First-principles data

- Ta3Se2 (space group No. 139): vdW-DF-cx formation energy -0.52 eV/atom
- tetragonal AlInP2 (112) [zincblende (110)]/tetragonal CuInS2 (110) heterostructure, lattice match 2: HSE (remark: not checked against measurements) valence-band offset (AlInP2 minus CuInS2) -0.02 eV, conduction-band offset (AlInP2 minus CuInS2) 0.97 eV